Calculated properties

Task: estimate the r²SCAN+U+rVV10 result for AlFeO₂Cl₂ (No. 25).
Answer: volume 15.6 Å³/atom

Q: What does hybrid DFT (HSE06) give for RhSr₂O₅ (No. 62)?
A: The calculated least direct gap is 1.59 eV.